Simulation summary

LaAlGa₂O₆ (space group R3̄) was studied in HSE06, where its theoretical minimum direct band gap equals 5.650 eV and its mh* (harmonic average over directions) equals 1.551 m0.
InAlS₃ (space group R3c) (-4.5% [0001] uniaxial strain, lateral dimensions fixed) was studied in HSE06, where its theoretical minimum direct band gap equals 3.122 eV.